| compound | symmetry | theory | result |
|---|---|---|---|
| triclinic MgCoSn2V3(PO4)6 | P1, No. 1 | r2SCAN+U | electron effective mass m_e* at 14° from c 37 m_e |
| ternary skutterudite Ge3Ir2S3 | R-3 | r²SCAN | ab-plane effective electron mass 3.1 m_e; c-axis electron effective mass 1.0 m_e |